Computed values

With r²SCAN, we obtain for CaRu2As2 (I4/mmm) an intrinsic resistivity at 300 K of 22.1 uOhm cm. Calculations on Zr2SiSb3 (P-4m2, tetragonal) with r²SCAN yield an intrinsic resistivity at 300 K of 28.2 uOhm cm. With PBEsol, we obtain for VRhGa (I4mm, tetragonal) an intrinsic resistivity at 300 K of 42.0 uOhm cm. With PBEsol, we obtain for Zr4AuSnC2 (P-6m2) an intrinsic resistivity at 300 K of 42.5 uOhm cm. With PBEsol with spin–orbit coupling, we obtain for ε-HfH2 (I4/mmm) an intrinsic resistivity at 300 K of 15.0 uOhm cm. With PBEsol, we obtain for RuCu4 (I4/mmm, tetragonal) an intrinsic resistivity at 300 K of 11.7 uOhm cm. Calculations on B2 TiOs with PBEsol with spin–orbit coupling yield an intrinsic resistivity at 300 K of 4.7 uOhm cm. With r²SCAN, we obtain for BaCuIn2Sn (I4mm) an intrinsic resistivity at 300 K of 22.0 uOhm cm.